| compound | space group | method | remark | result |
|---|---|---|---|---|
| STe2Zn3 | #164 | PET-OMAD-S (machine-learned potential) | - | volume of the conventional unit cell (Z = 1) 121.5 Å³ |
| Be3SiSb2Te2 | P-4m2 | r²SCAN+rVV10 | - | cell volume 187.1 Å³; number of atoms in the cell 8; volume per atom 23.39 Å³ |
| INPa | #166 | vdW-DF-cx | - | conventional cell volume (hexagonal axes, 18 atoms) 430.0 Å³; volume per atom 23.89 Å³ |
| Cu3S2Tl | #164 | DFT-r2SCAN | - | cell volume V (6 atoms) 138.9 Å³; volume per atom 23.15 Å³ |
| half-Heusler PtSnTh | - | SCAN | - | conventional cell volume (12 atoms) 307.1 Å³ |
| Cd4S3 | R-3m | PET-OMat-S (machine-learned potential) | - | volume of the unit cell (hexagonal axes) 462.4 Å³; number of formula units Z 3 |
| Nb | Im-3m | GFN1-xTB (tight binding) | - | cell volume 38.11 Å³; number of atoms in the cell 2 |
| Al2Ba2S9SnSr | #164 | MACE-MPA-0 (machine-learned potential) | - | cell volume 346.8 Å³; number of atoms in the cell 15 |
| CO2 phase III | - | optB86b-vdW | - | unit cell volume (Z = 4) 174.8 Å³ |
| InO2V | #166 | r²SCAN+D3(BJ) | doubtful: the cells may be in different spin or electronic states, so their differences needn't come from the stated change | cell volume V (hexagonal axes) 153.6 Å³; number of atoms in the cell 12 |
| TaSiC2 | P63mc | DFT-r2SCAN | - | cell volume V 98.49 Å³; number of formula units Z 2 |
| CuTe2Y | #8 | DFT-r2SCAN | - | cell volume V 225.7 Å³; number of formula units Z 2 |
| FeN4Ti6 | #63 | DFT-r2SCAN | - | cell volume V 477.0 Å³; number of atoms in the cell 44 |
| CdHgSTe | #3 | PET-OMat-S (machine-learned potential) | - | unit cell volume (12 atoms) 339.7 Å³ |
| HgPd23Sb12Te12 | #146 | DFT-r2SCAN | - | unit cell volume (hexagonal axes) 3102 Å³; number of atoms in the cell 144; volume per atom 21.54 Å³ |
| BaSr2Pb3Se5S | P1 | DFT-r2SCAN | - | conventional cell volume (12 atoms) 369.2 Å³; volume per atom 30.77 Å³ |
| GaCr5Se8 | C2/m | DFT-r2SCAN | - | cell volume 600.3 Å³; number of formula units Z 2 |
| CdHg2Te3 | #44 | Stillinger-Weber (force field) | - | unit cell volume (Z = 2) 405.5 Å³; volume per atom 33.79 Å³ |
| LaMg4Pd | Pmma | DFT-r2SCAN | - | cell volume V (12 atoms) 285.1 Å³; volume per atom 23.76 Å³ |
| F3O4PSn3 | #146 | DFT (LDA) | - | volume of the conventional unit cell (hexagonal axes, 33 atoms) 525.7 Å³; volume per atom 15.93 Å³ |
| BeS2Te2Zn3 | #35 | PET-MAD-S 1.6 (machine-learned potential) | - | unit-cell volume (Z = 2) 358.0 Å³; volume per atom 22.38 Å³ |
| HfO4Sn | #15 | DFT-r2SCAN | - | conventional cell volume 271.9 Å³; number of formula units Z 4 |
| BaMgSe2 | R3m | DFT-PBEsol | - | cell volume V (hexagonal axes) 321.2 Å³; number of atoms in the cell 12 |
| AgInSe3Sr | #63 | r²SCAN+D3(BJ) | - | cell volume V 585.7 Å³; number of atoms in the cell 24 |